First-principles data

Q: What does r2SCANh give for vanadium nickel silicide (V3Ni10Si) (space group C2/m)?
A: The unit-cell volume (56 atoms) is 606.5 Å³ and the volume per atom is 10.83 Å³.

Task: estimate the DFT-PBEsol result for MnCo intermetallic (space group P-6m2).
Answer: unit-cell volume (2 atoms) 20.01 Å³

Task: estimate the DFT (r2SCAN) result for Sc16Co24Ir7Ag intermetallic (space group C2/m).
Answer: unit-cell volume (96 atoms) 1389 Å³

Q: What does rVV10 give for Ge2Y2Te5 (space group P-3m1)?
A: The unit-cell volume (9 atoms) is 289.7 Å³ and the volume per atom is 32.19 Å³.

Task: estimate the rMS-RPBEl result for InAl3N3As (space group Pm).
Answer: unit-cell volume 115.0 Å³ and number of formula units Z 1

Task: estimate the revPBE result for lithium niobium oxide (LiNbO3) (space group P4mm) (remark: doubtful: it relaxed to a cell whose proportions differ from the given one's by over 8%).
Answer: unit-cell volume 67.67 Å³ and number of atoms in the cell 5

Task: estimate the r2SCAN+D3(BJ) result for lithium oxide (Li2O3) (space group Pn-3m).
Answer: unit-cell volume (Z = 2) 85.23 Å³

Task: estimate the hybrid DFT (HSE06) result for Sr3WO6 (space group Cc).
Answer: unit-cell volume 1718 Å³, number of atoms in the cell 120 and volume per atom 14.32 Å³

Q: What does DFT (r2SCAN) give for Hf4CN2S2 (space group R-3m)?
A: The unit-cell volume (hexagonal axes, Z = 3) is 394.7 Å³.

Task: estimate the r2SCAN+rVV10 result for RbNaMn2O4 (space group Pmmn).
Answer: unit-cell volume 198.6 Å³ and number of formula units Z 2

Task: estimate the DFT (r2SCAN) result for Ba2AlB4O9Cl (space group P4_2nm).
Answer: unit-cell volume 1004 Å³ and number of formula units Z 4

Task: estimate the PET-OMAD-S (machine-learned potential) result for Cs2Rb2BeAsP (space group R3m).
Answer: unit-cell volume (hexagonal axes, 21 atoms) 802.7 Å³ and volume per atom 38.23 Å³

Q: What does PET-OMAD-S (machine-learned potential) give for tantalum niobium telluride (Ta2NbTe6) (space group Cm)?
A: The unit-cell volume is 458.0 Å³ and the number of formula units Z is 2.

Q: What does PET-MAD-S 1.6 (machine-learned potential) give for LiScRhPt intermetallic (space group F-43m)?
A: The unit-cell volume is 237.6 Å³ and the number of formula units Z is 4.

Task: estimate the PET-OMat-S (machine-learned potential) result for Ru3Cu2Al5 (space group P2/m).
Answer: unit-cell volume (10 atoms) 134.2 Å³

Task: estimate the DFT (r2SCAN) result for hafnium silicide (Hf2Si) (space group I4/mcm).
Answer: unit-cell volume (Z = 4) 222.4 Å³

Q: What does DFT-PBEsol give for silver copper chromium oxide (AgCuCr2O4) (space group C2/m)?
A: The unit-cell volume is 179.4 Å³, the number of formula units Z is 2 and the volume per atom is 11.21 Å³.

Q: What does PET-OMat-S (machine-learned potential) give for HfTiSi2C4 (space group P3m1)?
A: The unit-cell volume is 100.7 Å³ and the number of formula units Z is 1.

Q: What does PBE+U give for Tb2Tl2V2O7 (space group P-3m1)?
A: The unit-cell volume is 223.6 Å³ and the number of formula units Z is 1.

Q: What does rev-vdW-DF2 give for PNCl2 (space group Pna21)?
A: The unit-cell volume (16 atoms) is 359.8 Å³.

Task: estimate the DFT-PBEsol result for ZrNi2Al5 intermetallic (space group I4/mmm).
Answer: unit-cell volume 229.9 Å³ and number of formula units Z 2

Task: estimate the DFT (LDA) result for SnSTe (space group P2/m).
Answer: unit-cell volume 157.9 Å³ and number of formula units Z 2

Q: What does DFT-PBEsol give for CoInAgCu2 (space group Cmcm)?
A: The unit-cell volume is 283.7 Å³ and the number of formula units Z is 4.

Q: What does DFT-PBEsol give for tetragonal PbTiO3?
A: The unit-cell volume is 62.93 Å³ and the number of atoms in the cell is 5.